Calculated properties

| crystal | symmetry | functional | cell volume (Z = 1) [Å³] | volume per atom [Å³] |
|---|---|---|---|---|
| Au2AgPdIn2 | P-4m2 | r²SCAN | 127.6 | 21.26 |